- monoclinic YNb(PO4)2(SO4) (space group Cc): HSE06 hybrid DFT calculated Eg 4.0 eV